DFT results

We ran LDA on HfWCu4 [F-43m] and found that its N(E) within ~0.2 eV of E_F is 1.303 states/eV per atom and its maximum atom-resolved spin moment is 0.000 Bohr magnetons.